Computed values

- tetragonal WO3 [P4/ncc], holes: r2SCAN + SOC (remark: The undoped crystal's own electrons and holes change the coefficient by 10 μV/K or more up to 10¹⁸ per cm³ at 900 K, and the second set's often at heavier doping and lower temperature too. Those values hang on the gap, and on giving electrons and holes the same relaxation time. r2SCAN usually makes a gap too narrow. HSE06 gives these bands a gap of 2.33 eV) Seebeck coefficient S at T = 900 K and doping concentration 1e+18 cm⁻³ 850 μV/K, Seebeck coefficient S at T = 900 K and doping concentration 1e+19 cm⁻³ 694 μV/K, Seebeck coefficient S at T = 900 K and doping concentration 1e+20 cm⁻³ 496 μV/K, Seebeck coefficient S at T = 900 K and doping concentration 1e+21 cm⁻³ 298 μV/K
- Sr<sub>2</sub>HfZrO<sub>6</sub> [Fm-3m], negative charge carriers (e⁻): HSE06 + SOC Seebeck coefficient S at T = 900 K and doping concentration 1e+18 cm⁻³ -667 μV/K, Seebeck coefficient S at T = 900 K and doping concentration 1e+19 cm⁻³ -469 μV/K, Seebeck coefficient S at T = 900 K and doping concentration 1e+20 cm⁻³ -277 μV/K, Seebeck coefficient S at T = 900 K and doping concentration 1e+21 cm⁻³ -119 μV/K
- α-zinc thioaluminate, negative charge carriers (e⁻): HSE06 + SOC Seebeck coefficient S at T = 900 K and doping concentration 1e+18 cm⁻³ -624 μV/K, Seebeck coefficient S at T = 900 K and doping concentration 1e+19 cm⁻³ -427 μV/K, Seebeck coefficient S at T = 900 K and doping concentration 1e+20 cm⁻³ -236 μV/K, Seebeck coefficient S at T = 900 K and doping concentration 1e+21 cm⁻³ -91 μV/K
- Ca<sub>2</sub>InN [Cmcm], negative charge carriers (e⁻): r2SCAN + SOC (remark: The undoped crystal's own electrons and holes change the coefficient by 10 μV/K or more up to 10²¹ per cm³ at 300 K, up to 10²¹ at 600 K and up to 10²¹ at 900 K, and the second set's often at heavier doping and lower temperature too. Those values, of which some even have their sign reversed, hang on the overlap, and on giving electrons and holes the same relaxation time. r2SCAN can close a real gap. HSE06 gives these bands no gap) Seebeck coefficient S at T = 900 K and doping concentration 1e+18 cm⁻³ 10 μV/K, Seebeck coefficient S at T = 900 K and doping concentration 1e+19 cm⁻³ 10 μV/K, Seebeck coefficient S at T = 900 K and doping concentration 1e+20 cm⁻³ 10 μV/K, Seebeck coefficient S at T = 900 K and doping concentration 1e+21 cm⁻³ 2 μV/K
- Bi<sub>4</sub>Te<sub>3</sub>S<sub>3</sub> [R3m], negative charge carriers (e⁻): HSE06 + SOC Seebeck coefficient S at T = 900 K and doping concentration 1e+20 cm⁻³ -100 μV/K
- L12 LuAl<sub>3</sub>, negative charge carriers (e⁻): HSE06 + SOC Seebeck coefficient S at T = 900 K and doping concentration 1e+18 cm⁻³ 1 μV/K, Seebeck coefficient S at T = 900 K and doping concentration 1e+19 cm⁻³ 1 μV/K, Seebeck coefficient S at T = 900 K and doping concentration 1e+20 cm⁻³ 1 μV/K, Seebeck coefficient S at T = 900 K and doping concentration 1e+21 cm⁻³ 1 μV/K
- Ba<sub>3</sub>Y<sub>4</sub>O<sub>9</sub> [R32], holes: r2SCAN + SOC Seebeck coefficient S at T = 900 K and doping concentration 1e+18 cm⁻³ 860 μV/K, Seebeck coefficient S at T = 900 K and doping concentration 1e+19 cm⁻³ 662 μV/K, Seebeck coefficient S at T = 900 K and doping concentration 1e+20 cm⁻³ 464 μV/K, Seebeck coefficient S at T = 900 K and doping concentration 1e+21 cm⁻³ 268 μV/K
- tetragonal bismuth oxybromide [P4/nmm], negative charge carriers (e⁻): HSE06 + SOC Seebeck coefficient S at T = 900 K and doping concentration 1e+18 cm⁻³ -573 μV/K, Seebeck coefficient S at T = 900 K and doping concentration 1e+19 cm⁻³ -376 μV/K, Seebeck coefficient S at T = 900 K and doping concentration 1e+20 cm⁻³ -191 μV/K, Seebeck coefficient S at T = 900 K and doping concentration 1e+21 cm⁻³ -63 μV/K
- BaMg<sub>2</sub>Bi<sub>2</sub> [P-3m1], negative charge carriers (e⁻): HSE06 + SOC Seebeck coefficient S at T = 900 K and doping concentration 1e+18 cm⁻³ -155 μV/K, Seebeck coefficient S at T = 900 K and doping concentration 1e+19 cm⁻³ -416 μV/K, Seebeck coefficient S at T = 900 K and doping concentration 1e+20 cm⁻³ -266 μV/K, Seebeck coefficient S at T = 900 K and doping concentration 1e+21 cm⁻³ -103 μV/K
- Nb2Ir2InSb [I-42d], electrons: r2SCAN + SOC (remark: The undoped crystal's own electrons and holes change the coefficient by 10 μV/K or more up to 10¹⁸ per cm³ at 600 K and up to 10¹⁹ at 900 K, and the second set's often at heavier doping and lower temperature too. Those values hang on the gap, and on giving electrons and holes the same relaxation time. HSE06 gives these bands a gap of 1.00 eV) Seebeck coefficient S at T = 900 K and doping concentration 1e+18 cm⁻³ -176 μV/K, Seebeck coefficient S at T = 900 K and doping concentration 1e+19 cm⁻³ -360 μV/K, Seebeck coefficient S at T = 900 K and doping concentration 1e+20 cm⁻³ -222 μV/K, Seebeck coefficient S at T = 900 K and doping concentration 1e+21 cm⁻³ -79 μV/K
- AgIn<sub>2</sub>PSe<sub>2</sub> [I-4m2], negative charge carriers (e⁻): r2SCAN + SOC (remark: The undoped crystal's own electrons and holes change the coefficient by 10 μV/K or more up to 10¹⁸ per cm³ at 600 K and up to 10¹⁸ at 900 K, and the second set's often at heavier doping and lower temperature too. Those values hang on the gap, and on giving electrons and holes the same relaxation time. r2SCAN usually makes a gap too narrow. HSE06 gives these bands a gap of 0.81 eV) Seebeck coefficient S at T = 900 K and doping concentration 1e+18 cm⁻³ -155 μV/K, Seebeck coefficient S at T = 900 K and doping concentration 1e+19 cm⁻³ -142 μV/K
- rubidium tetrachloroaurate [C2/c], negative charge carriers (e⁻): HSE06 + SOC (remark: The electrons are so heavy that they may hop rather than move in bands, which the calculation assumes) Seebeck coefficient S at T = 900 K and doping concentration 1e+18 cm⁻³ -805 μV/K, Seebeck coefficient S at T = 900 K and doping concentration 1e+19 cm⁻³ -606 μV/K, Seebeck coefficient S at T = 900 K and doping concentration 1e+20 cm⁻³ -407 μV/K, Seebeck coefficient S at T = 900 K and doping concentration 1e+21 cm⁻³ -203 μV/K
- skutterudite cobalt triphosphide, negative charge carriers (e⁻): r2SCAN + SOC (remark: The undoped crystal's own electrons and holes change the coefficient by 10 μV/K or more up to 10²⁰ per cm³ at 300 K, up to 10²¹ at 600 K and up to 10²¹ at 900 K, and the second set's often at heavier doping and lower temperature too. Those values, of which some even have their sign reversed, hang on the overlap, and on giving electrons and holes the same relaxation time. r2SCAN can close a real gap. HSE06 gives these bands a gap of 0.17 eV) Seebeck coefficient S at T = 900 K and doping concentration 1e+18 cm⁻³ 11 μV/K, Seebeck coefficient S at T = 900 K and doping concentration 1e+19 cm⁻³ 4 μV/K, Seebeck coefficient S at T = 900 K and doping concentration 1e+20 cm⁻³ -59 μV/K, Seebeck coefficient S at T = 900 K and doping concentration 1e+21 cm⁻³ -171 μV/K
- Ag<sub>2</sub>GaAlTe<sub>4</sub> [I-4], negative charge carriers (e⁻): r2SCAN + SOC Seebeck coefficient S at T = 900 K and doping concentration 1e+18 cm⁻³ -500 μV/K, Seebeck coefficient S at T = 900 K and doping concentration 1e+19 cm⁻³ -317 μV/K, Seebeck coefficient S at T = 900 K and doping concentration 1e+20 cm⁻³ -178 μV/K, Seebeck coefficient S at T = 900 K and doping concentration 1e+21 cm⁻³ -76 μV/K
- germanium selenide [R-3m], holes: r2SCAN + SOC (remark: The undoped crystal's own electrons and holes change the coefficient by 10 μV/K or more up to 10¹⁹ per cm³ at 300 K, up to 10²⁰ at 600 K and up to 10²⁰ at 900 K, and the second set's often at heavier doping and lower temperature too. Those values, of which some even have their sign reversed, hang on the gap, and on giving electrons and holes the same relaxation time. r2SCAN usually makes a gap too narrow. HSE06 gives these bands a gap of 0.23 eV) Seebeck coefficient S at T = 900 K and doping concentration 1e+18 cm⁻³ -75 μV/K, Seebeck coefficient S at T = 900 K and doping concentration 1e+19 cm⁻³ -55 μV/K, Seebeck coefficient S at T = 900 K and doping concentration 1e+20 cm⁻³ 94 μV/K
- wurtzite beryllium selenide, negative charge carriers (e⁻): r2SCAN + SOC Seebeck coefficient S at T = 900 K and doping concentration 1e+18 cm⁻³ -756 μV/K, Seebeck coefficient S at T = 900 K and doping concentration 1e+19 cm⁻³ -558 μV/K, Seebeck coefficient S at T = 900 K and doping concentration 1e+20 cm⁻³ -363 μV/K, Seebeck coefficient S at T = 900 K and doping concentration 1e+21 cm⁻³ -183 μV/K
- BeGeAsP [I2<sub>1</sub>2<sub>1</sub>2<sub>1</sub>], negative charge carriers (e⁻): r2SCAN + SOC (remark: The undoped crystal's own electrons and holes change the coefficient by 10 μV/K or more up to 10¹⁸ per cm³ at 900 K, and the second set's often at heavier doping and lower temperature too. Those values hang on the gap, and on giving electrons and holes the same relaxation time. r2SCAN usually makes a gap too narrow. HSE06 gives these bands a gap of 1.32 eV) Seebeck coefficient S at T = 900 K and doping concentration 1e+18 cm⁻³ -541 μV/K, Seebeck coefficient S at T = 900 K and doping concentration 1e+19 cm⁻³ -416 μV/K, Seebeck coefficient S at T = 900 K and doping concentration 1e+20 cm⁻³ -234 μV/K, Seebeck coefficient S at T = 900 K and doping concentration 1e+21 cm⁻³ -110 μV/K
- SbSeS<sub>5</sub> [P1], negative charge carriers (e⁻): r2SCAN + SOC Seebeck coefficient S at T = 900 K and doping concentration 1e+18 cm⁻³ -663 μV/K, Seebeck coefficient S at T = 900 K and doping concentration 1e+19 cm⁻³ -465 μV/K, Seebeck coefficient S at T = 900 K and doping concentration 1e+20 cm⁻³ -267 μV/K, Seebeck coefficient S at T = 900 K and doping concentration 1e+21 cm⁻³ -74 μV/K
- SrMgCr<sub>2</sub>O<sub>8</sub> [P-3m1], negative charge carriers (e⁻): HSE06 + SOC (remark: The electrons are so heavy that they may hop rather than move in bands, which the calculation assumes) Seebeck coefficient S at T = 900 K and doping concentration 1e+18 cm⁻³ -860 μV/K, Seebeck coefficient S at T = 900 K and doping concentration 1e+19 cm⁻³ -662 μV/K, Seebeck coefficient S at T = 900 K and doping concentration 1e+20 cm⁻³ -463 μV/K, Seebeck coefficient S at T = 900 K and doping concentration 1e+21 cm⁻³ -264 μV/K
- langasite-type La<sub>3</sub>Ga<sub>5</sub>ZrO<sub>14</sub>, holes: HSE06 + SOC Seebeck coefficient S at T = 900 K and doping concentration 1e+18 cm⁻³ 829 μV/K, Seebeck coefficient S at T = 900 K and doping concentration 1e+19 cm⁻³ 630 μV/K, Seebeck coefficient S at T = 900 K and doping concentration 1e+20 cm⁻³ 432 μV/K, Seebeck coefficient S at T = 900 K and doping concentration 1e+21 cm⁻³ 233 μV/K
- lanthanum oxycarbonate [Ama2], holes: HSE06 + SOC Seebeck coefficient S at T = 900 K and doping concentration 1e+18 cm⁻³ 772 μV/K, Seebeck coefficient S at T = 900 K and doping concentration 1e+19 cm⁻³ 573 μV/K, Seebeck coefficient S at T = 900 K and doping concentration 1e+20 cm⁻³ 375 μV/K, Seebeck coefficient S at T = 900 K and doping concentration 1e+21 cm⁻³ 178 μV/K
- beta-tellurium dioxide, negative charge carriers (e⁻): r2SCAN + SOC Seebeck coefficient S at T = 900 K and doping concentration 1e+18 cm⁻³ -709 μV/K, Seebeck coefficient S at T = 900 K and doping concentration 1e+19 cm⁻³ -511 μV/K, Seebeck coefficient S at T = 900 K and doping concentration 1e+20 cm⁻³ -315 μV/K, Seebeck coefficient S at T = 900 K and doping concentration 1e+21 cm⁻³ -139 μV/K
- CaAs<sub>2</sub> [P2<sub>1</sub>/m], holes: r2SCAN + SOC (remark: The undoped crystal's own electrons and holes change the coefficient by 10 μV/K or more up to 10¹⁹ per cm³ at 300 K, up to 10¹⁹ at 600 K and up to 10²⁰ at 900 K, and the second set's often at heavier doping and lower temperature too. Those values, of which some even have their sign reversed, hang on the overlap, and on giving electrons and holes the same relaxation time. r2SCAN can close a real gap) Seebeck coefficient S at T = 900 K and doping concentration 1e+18 cm⁻³ -38 μV/K, Seebeck coefficient S at T = 900 K and doping concentration 1e+20 cm⁻³ 92 μV/K, Seebeck coefficient S at T = 900 K and doping concentration 1e+21 cm⁻³ 87 μV/K
- double perovskite Cs<sub>2</sub>NaScF<sub>6</sub>, holes: r2SCAN + SOC (remark: The holes are so heavy that they may hop rather than move in bands, which the calculation assumes) Seebeck coefficient S at T = 900 K and doping concentration 1e+18 cm⁻³ 944 μV/K, Seebeck coefficient S at T = 900 K and doping concentration 1e+19 cm⁻³ 745 μV/K, Seebeck coefficient S at T = 900 K and doping concentration 1e+20 cm⁻³ 547 μV/K, Seebeck coefficient S at T = 900 K and doping concentration 1e+21 cm⁻³ 349 μV/K